First-principles data

1. Zn2SSe (#115): DFT-HSE06 calculated direct band gap 2.790 eV
2. SrZn2Al4 (#65): DFT-r2SCAN electric field gradient (EFG) Vzz at strontium nuclei 1.38 ×10²¹ V/m², Sr quadrupolar asymmetry parameter ηQ 0.61, Sr quadrupolar coupling constant CQ (absolute value) 10.2 MHz, highest nuclear quadrupole resonance frequency of strontium 1.64 MHz, electric field gradient (EFG) Vzz at zinc nuclei -1.09 ×10²¹ V/m², Zn quadrupolar asymmetry parameter ηQ 0.62
3. Co2PdGeSi2 (P4/mmm), at 3 GPa: DFT-r2SCAN length of lattice vector a 2.748 Å, c lattice constant 9.554 Å, ρ_calc 8.128 g cm⁻³, mean nearest-neighbour (NN) spacing 2.434 Å, shortest Pd–neighbor distance in the first coordination shell 2.651 Å, distance from palladium to the furthest atom in its first coordination sphere 3.130 Å
4. RbPuSe4 (#125): r2SCAN+rVV10 me* 6.10 m_e
5. Sr2Ag3In4Sn (#115), neutral Sn_In (site 1 of 3), 30-atom cell, from the pure elements: DFT-PBEsol defect formation enthalpy ΔHf -0.2 eV
6. Rh5AuC4 (#147): DFT-r2SCAN ρ_calc 9.88 g cm⁻³, formation energy ΔEcp relative to the most competing phases 85 meV per atom, cohesive energy 6.02 eV/atom, total density of states (TDOS) at EF 0.77 per eV per atom
7. Ca3AlP3 (#62), Vac_P, site 4c at 0.24 0.25 0.63: DFT-HSE06 (remark: further charges may be stable) charge-state transition level (3+/2+) referenced to the VBM 0.30 eV, charge-state transition level (3+/2+) under the CBM 1.26 eV, charge-state transition level (2+/1+) referenced to the VBM 0.50 eV, charge-state transition level (2+/1+) under the CBM 1.06 eV, charge-state transition level (1+/0) referenced to the VBM 1.54 eV, donor ionization energy (1+/0) 0.02 eV
8. NiS6F2 (#12): r2SCAN+rVV10 E_form -0.5 eV/atom
9. RbTlGeO3 (#2): DFT-r2SCAN E_form -1.6 eV/atom
10. SrCa7Mn7CrO21 (#1): r2SCAN+U net magnetic moment μ 0.6 μB/atom
11. Ir(001) on Hf-ended SrHfO3(010) (orthorhombic perovskite structure): r2SCAN+rVV10 (remark: this method failed a lab check: a work of adhesion's change between two substrates) work of interfacial separation per unit area 1.83 J m⁻², interfacial work of adhesion (bounded above by 2γ of the metal) 1.83 J m⁻², wetting angle 119 deg
12. La3Rh7Pd2 (#166): DFT-r2SCAN real relative permittivity (n² − k²) at 633 nm -7.3, ε″(633 nm) 26
13. Bi3SbS6 (#11): r2SCAN+rVV10 average volume per atom 26 Å3/atom
14. Na3FeSn3S8 (R-3m): DFT-r2SCAN electric field gradient (EFG) Vzz at tin nuclei 7.39 ×10²¹ V/m², Sn quadrupolar asymmetry parameter ηQ 0.35
15. MnNBr3 (#12): DFT-HSE06 calculated Eg 1.5 eV
16. YZnAsO (P4/nmm), Cr on Zn's site: DFT-HSE06 acceptor ionization energy (0/1−) 0.69 eV, charge-state transition level (0/1−) under the CBM 1.10 eV
17. Sr2Ag6ZnIn (#12): DFT-r2SCAN Drude plasma frequency 3.99 eV, Fermi velocity vF (rms) 5.99 ×10⁵ m/s, ρ0λ product 20.1 ×10⁻¹⁶ Ω m², lowest free-carrier plasma energy 3.23 eV, maximum plasma energy ħω_p 4.91 eV, ρ0λ along the best axis 14.0 ×10⁻¹⁶ Ω m²
18. Cd2Be3Se4S (#1): r2SCAN+rVV10 ρ_calc 4.90 g cm⁻³, formation energy ΔEcp relative to the most competing phases 49 meV per atom, cohesive energy 3.68 eV/atom
19. Ag2BeSnS4 (#121): DFT-r2SCAN (remark: signs depend on the cell's orientation) purely electronic Pockels coefficient r41 1.01 pm/V, purely electronic Pockels coefficient r63 1.06 pm/V
20. Ti3Ru6AlSi2 (#70): DFT-r2SCAN E_form -0.9 eV/atom
21. BaPt3Al2 (P6/mmm): DFT-r2SCAN distance between the nearest platinum and aluminum atoms 2.57 Å, distance between the nearest barium and aluminum atoms 3.35 Å
22. Y2Sb (#139), Si_Sb, 1 in 10: DFT-PBEsol substitution energy E_sub 0.8 eV
23. NbCoPd (#44): PET-OMat-S (machine-learned potential) (remark: doubtful) average volume per atom 15 Å3/atom
24. Ta3Nb2W (#11): DFT-r2SCAN R at λ = 450 nm 50 %, R at λ = 550 nm 49 %, R at λ = 633 nm 51 %, R at λ = 650 nm 52 %
25. C26H8Br2F14N2O4 (#2), at 2 GPa: DFT (LDA) (remark: doubtful) me* 2.21 m_e
26. Cs2TiBr4 (I4/mmm): r2SCAN+U+rVV10 mh (∥ ab) 4.2 m_e
27. NaNpI6 (R-3): r2SCAN+U Np spin moment magnitude (with SOC) 2.91 μ_B
28. Co0.73Mo0.06B0.21 amorphous alloy: DFT-r2SCAN (remark: a learned potential made the glass) density d 8.50 g cm⁻³
29. Cu2MgSiS4 (#121): r2SCANh E_form -0.9 eV/atom
30. Rb2SnW3O12 (#5): DFT-r2SCAN energy above hull (E_hull) 0.0 meV per atom, cohesive energy 5.78 eV/atom, ρ_calc 6.13 g cm⁻³, formation energy E_f calculated with spin–orbit coupling (SOC) -2.286 eV/atom
31. Cu(IO3)2 (P21/m): r2SCAN+rVV10 shifted to the HSE06 gap photon energy at which the direct absorption coefficient reaches 1 μm⁻¹ 3.73 eV, calculated energy difference ΔE (absorption onset minus band gap) 0.28 eV, photon energy at which the direct absorption coefficient reaches 10 μm⁻¹ 4.94 eV, 589 nm absorption coefficient due to k-conserving transitions 0.00 per μm, theoretical maximum power conversion efficiency of a 0.5 μm thick solar cell from direct absorption 0.4 %
32. ZrPdNiGe (#216): DFT-HSE06 (remark: without LO-TO splitting) ω_max(Γ) 191 cm⁻¹